[PBEsol] LaMg4Sr3 in P4/mmm: unit cell volume (Z = 1) = 269.6 Å³